First-principles data

When SrBiO₂I in No. 63 is calculated with DFT-r2SCAN, the effective mass of electrons along the crystallographic c axis is 0.37 m_0, the electron effective mass along the a axis is 0.45 m_0 and the electron effective mass along the b axis is 3.0 m_0.
We ran DFT-r2SCAN on HfV2C2 in R-3m and found that its a-axis lattice constant is 3.050 Å, its length of lattice vector c is 21.56 Å, its volumetric mass density is 8.728 g/cc and its average nearest-neighbor distance is 2.085 Å.